DFT results

formula; symmetry; method; shear elastic modulus [GPa]; Young's modulus E [GPa]; Poisson's coefficient ν; mass density [g cm⁻³]; incompressibility K [GPa]; universal elastic anisotropy (AU)
As3BrHg2; C2/c; r²SCAN+rVV10; 20.2; 53.0; 0.31; 7.68; 45.3; 1.4